Computed values

SevenNet-0 (machine-learned potential) predicts that Y₂O₃ (P2₁/m) has a unit cell volume of 282.1 Å³ and a number of atoms in the cell of 20.
r²SCAN predicts that RhTa₂Ti₅ (Fmm2) has a unit cell volume of 530.6 Å³ and a number of atoms in the cell of 32.
r2SCAN+U gives Gd3CrO5Te (P4mm) a unit cell volume (10 atoms) of 161.6 Å³.
revPBE+D3 gives alpha-GdC₂ a unit cell volume (6 atoms) of 84.36 Å³.
PET-OMat-S (machine-learned potential) predicts that DyOF (R-3m) has a unit cell volume (hexagonal axes) of 240.9 Å³, a number of formula units Z of 6 and a volume per atom of 13.39 Å³.
SevenNet-l3i5 (machine-learned potential) gives NbAlO₄ (Cmcm) a unit cell volume of 295.5 Å³, a number of formula units Z of 4 and a volume per atom of 12.31 Å³.
PBEsol gives B2 RhMn a unit cell volume (Z = 1) of 26.68 Å³ and a volume per atom of 13.34 Å³.
r²SCAN predicts that Li4Ca2MgSi2N6 (C2/m) has a unit cell volume of 320.4 Å³ and a number of formula units Z of 2.
BLYP predicts that GaLi (Fd-3m) has a unit cell volume of 261.1 Å³ and a number of formula units Z of 8.
r²SCAN predicts that In₃Mg₅Ba₂ (P-4m2) has a unit cell volume (10 atoms) of 305.9 Å³.
PBEsol predicts that Fe2As (P4/nmm) has a unit cell volume (Z = 2) of 73.52 Å³.
r2SCAN+rVV10 predicts that TlCu3Br4 (I-42m) has a unit cell volume (16 atoms) of 398.4 Å³.
MACE-MPA-0 (machine-learned potential) predicts that NbNaO₃ (Amm2) has a unit cell volume (Z = 2) of 131.4 Å³.
r²SCAN predicts that Al₂ZnMgSb₂Te₂ (P2₁) has a unit cell volume of 484.5 Å³, a number of formula units Z of 2 and a volume per atom of 30.28 Å³.
r2SCAN+rVV10 gives NaSr4Ni6Cd (P-3m1) a unit cell volume (12 atoms) of 308.2 Å³.
r2SCAN+D3(BJ) gives LuZnAsO (R-3m) a unit cell volume (hexagonal axes) of 394.5 Å³ and a number of formula units Z of 6.
TM predicts that AlY₃N (Pm-3m) has a unit cell volume (Z = 1) of 107.2 Å³.
PBE gives Re3S2I2Br3 (I4) a unit cell volume of 1466 Å³ and a number of atoms in the cell of 40.
BEEF-vdW gives Pd₄Os₃ (C2/m) a unit cell volume of 209.9 Å³, a number of formula units Z of 2 and a volume per atom of 14.99 Å³.
r2SCAN+rVV10 gives PdO₂ (R-3m) a unit cell volume (hexagonal axes, Z = 3) of 116.8 Å³ and a volume per atom of 12.98 Å³.
PET-OMAD-S+D3(BJ) (machine-learned potential) gives Cd₈Te₃Se₄S (P3m1) a unit cell volume of 461.5 Å³ and a number of formula units Z of 1.
r²SCAN gives TaTc2As (Fm-3m) a unit cell volume (Z = 4) of 238.2 Å³ and a volume per atom of 14.89 Å³.
r²SCAN predicts that BiSn₄In₄Sb₃ (P-43m) has a unit cell volume (Z = 1) of 391.8 Å³.
r²SCAN gives HoRh2Si2 (I4/mmm) a unit cell volume of 160.8 Å³, a number of atoms in the cell of 10 and a volume per atom of 16.08 Å³.
HSE06 predicts that AuAgBr6 (R-3) has a unit cell volume (hexagonal axes) of 712.0 Å³, a number of atoms in the cell of 24 and a volume per atom of 29.67 Å³.
r²SCAN predicts that VTaY₂O₈ (I-4m2) has a unit cell volume (Z = 2) of 336.0 Å³ and a volume per atom of 14.00 Å³.
PBE gives NaRhO2 (Fd-3m) a unit cell volume of 710.8 Å³ and a number of formula units Z of 16.
revTPSS gives Ra2ScSbO6 (Fm-3m) a unit cell volume (40 atoms) of 580.0 Å³.
LDA predicts that TaC₂ (P6/mmm) has a unit cell volume of 26.25 Å³ and a number of atoms in the cell of 3.
SCAN predicts that PtTe (P6₃/mmc) has a unit cell volume (4 atoms) of 84.51 Å³.
r2SCAN+D3(BJ)-ATM predicts that CuAuY₂ (P4/mmm) has a unit cell volume of 87.01 Å³ and a number of formula units Z of 1.
PET-OMAD-S+D3(BJ) (machine-learned potential) gives AuCl₃ (P2₁/c) a unit cell volume (Z = 4) of 378.8 Å³.